DFT results

The (100) surface of YZr (space group Pbcm) was studied in r2SCAN meta-GGA, where its r²SCAN adsorption energy E_ads of molecularly adsorbed H₂O equals -0.78 eV.
A (102̄) slab of AlPt₉ (space group P1̄) was studied in r2SCAN meta-GGA, where its r²SCAN adsorption energy E_ads of molecularly adsorbed H₂O equals -0.77 eV.